DFT results

BeFeNb [Imma]
functional: r2SCAN
unit cell volume (Z = 4): 148.9 Å³

Hf2S3Se [Imm2]
functional: rev-vdW-DF2
unit cell volume (24 atoms): 544.0 Å³

Au2Hf2O5 [P21/c]
functional: r2SCAN+rVV10
conventional cell volume (Z = 8): 897.1 Å³
volume per atom: 12.46 Å³

Br4LiSb [R-3m]
functional: PBE+D3(BJ)
volume of the unit cell (hexagonal axes, 18 atoms): 475.1 Å³